Computed values

| Crystal | Symmetry | System | Method | Remark | Result |
|---|---|---|---|---|---|
| Zn3Ta2O8 | No. 15 | at a temperature of 300 K | r2SCAN meta-GGA | - | κ_L,a 6.3 W/mK; phonon thermal conductivity along b 5.4 W/mK; LTC along the c-axis 5.6 W/mK |
| ZrCr2Al4 | No. 139 | - | HSEsol | - | DOS within ~0.4 eV of E_F 0.447 states/eV per atom |
| CuPO3 | No. 57 | - | r2SCAN+rVV10 | - | electron effective mass 0.82 mₑ |
| Sm2Co2Si2B | No. 12 | - | r2SCAN meta-GGA | - | bulk modulus B 108 GPa |
| VCr4Al | No. 123 | - | r2SCAN meta-GGA | - | bare conduction-electron plasma energy E_p 3.54 eV; minimum principal-axis bare plasma energy ħω_p,min 2.70 eV; lowest plasmon energy 16.85 eV; percentage of solar radiation absorbed by an opaque slab 48 %; fraction of daylight transmitted by a 10-nm-thick film 18 %; bandwidth of hyperbolic dispersion 0.00 eV |
| C30H30Er2N2O16 | No. 2 | - | r2SCAN+rVV10 | - | nearest-neighbour H–O distance 0.98 Å; nearest-neighbour H–C distance 1.08 Å; nearest-neighbour C–O distance 1.25 Å; nearest-neighbour N–C distance 1.32 Å; minimum C–C interatomic distance 1.38 Å; nearest-neighbour Er–O distance 2.29 Å |
| Li2ZnW2O8 | No. 2 | - | r2SCAN meta-GGA | - | average vibrational frequency of the lithium atoms 353 cm⁻¹; average vibrational frequency of the zinc atoms 159 cm⁻¹; average vibrational frequency of the tungsten atoms 197 cm⁻¹; average vibrational frequency of the oxygen atoms 474 cm⁻¹ |
| amorphous Te44Ge32As24 | - | - | r2SCAN with HSE06's shift | a learned potential made the glass; this method failed a lab check: Tauc gap, between like materials | calculated Tauc gap energy E_T 0.524 eV |
| SrMg2WN4 | Pmn21 | holes | r2SCAN + spin-orbit coupling | - | thermopower S with 1e+18 carriers/cm³ at 300 K 678 μV K⁻¹; thermopower S with 1e+19 carriers/cm³ at 300 K 480 μV K⁻¹; thermopower S with 1e+20 carriers/cm³ at 300 K 289 μV K⁻¹; thermopower S with 1e+21 carriers/cm³ at 300 K 134 μV K⁻¹ |
| Ba5RhSb2 | No. 55 | - | r2SCAN+rVV10 | - | EFG tensor eigenvalue V_zz for Rh -12.6 ×10²¹ V/m²; electric field gradient asymmetry η at the rhodium nucleus 0.04; EFG tensor eigenvalue V_zz for Sb 4.89 ×10²¹ V/m²; electric field gradient asymmetry η at the antimony nucleus 0.09; magnitude of the Sb quadrupole coupling constant 64.2 MHz; highest NQR transition frequency for Sb 19.2 MHz |
| Ca2RhAg | Fm-3m | - | r2SCAN meta-GGA | - | modulus of rigidity (G) 23.5 GPa; Young's modulus E 62.1 GPa; Poisson ratio 0.32; ρ 5.51 g/cm³; bulk modulus of elasticity 58.6 GPa; A_U 0.37 |
| LaPdAuIn | No. 160 | - | r2SCAN meta-GGA | - | imaginary part of the interband dielectric function at 3 eV 11; imaginary part of the interband dielectric function at 5 eV 6.9 |
| alpha-TiP (Ti(HPO4)2·H2O) | - | - | r2SCAN+rVV10 | - | K/G 0.93; longitudinal wave velocity 5.37 km s⁻¹; shear wave velocity 3.57 km s⁻¹; v_m 3.90 km s⁻¹; Debye temperature T_D 542 K; minimum lattice thermal conductivity κ_min 1.5 W/mK |
| monoclinic InTaO4(11-1) on rhombohedral Ba3Nb2O8(01-12) | - | - | r2SCAN+rVV10 with HSE06 band edges | - | valence band offset (InTaO4 relative to Ba3Nb2O8) -0.28 eV; conduction band offset (InTaO4 relative to Ba3Nb2O8) -1.11 eV |
| BaBiAuTe3 | No. 11 | - | r2SCAN+rVV10 | - | electron effective mass along [010] 0.13 mₑ; electron eff. mass (3° off the (100) normal) 0.48 mₑ; effective electron mass at 3° to the c direction 2.9 mₑ |
| CsTlSnS3 | No. 2 | - | HSE06 hybrid DFT | - | calculated lowest direct bandgap 2.99 eV; calculated band gap including spin-orbit coupling 2.67 eV; calculated spin-orbit-corrected direct band-gap energy 2.90 eV |
| Hf5Cd4Al | No. 123 | biaxial ε_∥ = +1.5%, (001) plane | HISS | - | DOS within ~0.2 eV of E_F 0.716 states/eV per atom; mean in-plane stress σ_∥ (positive = tensile) 0.974 GPa |
| Ga3Ge | No. 194 | - | r2SCAN meta-GGA | - | bare conduction-electron plasma energy E_p 11.23 eV; minimum principal-axis bare plasma energy ħω_p,min 10.98 eV; lowest plasmon energy 14.29 eV; plasmonic FOM (−Re ε/Im ε) at 633 nm 3.4; percentage of solar radiation absorbed by an opaque slab 7 %; fraction of daylight transmitted by a 10-nm-thick film 8 % |
| LaNiRhGe2 | No. 119 | - | r2SCAN meta-GGA | - | EFG tensor eigenvalue V_zz for La -3.12 ×10²¹ V/m²; electric field gradient asymmetry η at the lanthanum nucleus 0.00; magnitude of the La quadrupole coupling constant 15.6 MHz; highest NQR transition frequency for La 3.33 MHz; EFG tensor eigenvalue V_zz for Ni -4.39 ×10²¹ V/m²; electric field gradient asymmetry η at the nickel nucleus 0.00 |
| Cu3FeGaRh3O9 | P3m1 | - | r2SCAN+U+rVV10 | - | ρ 6.62 g/cm³; energy above the lowest-energy combination of other phases 44 meV/atom |
| Pb6SnS3Se4 | No. 1 | neutral selenium on the sulfur site (next to 4 Pb and 2 Sn), 28-atom simulation cell | PBEsol0+SOC | doubtful: the k-mesh, or the interpolation on it, may be too coarse | calculated largest spacing between adjacent energy levels near the Fermi level 0.266 eV; calculated electronic gap between occupied and empty levels 0.266 eV |
| Mo6RuAl | No. 200 | - | OFR2 | doubtful: the average over energy may be far from the value at the Fermi level itself, and can even change the other way | DOS within ~0.2 eV of E_F 1.251 states/eV per atom |
| Al2Si2O7 | No. 12 | interstitial hydrogen, growth conditions giving the lowest defect formation energy | r2SCAN with HSE06 band edges | The perfect crystal gains by a distortion that a defect or a carrier set off in another calculation, so it is probably unstable at 0 K, and these numbers are for the undistorted form | charge-state +1 formation energy (E_F at the VB maximum) -2.90 eV; charge-state -1 formation energy (E_F at the VB maximum) 6.95 eV |
| Co(HSeO3)2·2H2O | No. 14 | - | r2SCAN+U+rVV10 | - | net magnetization 0.20 T |